Ca3Cu2O5 (Immm)
functional: DFT-PBEsol
volume per atom: 12.0 Å3/atom

Ca3Ni4Sn2 (C2/m)
functional: DFT (r2SCAN)
closest Ni–Ni contact distance: 2.50 Å
NN Ni–Sn separation: 2.51 Å
NN Ca–Ni separation: 2.84 Å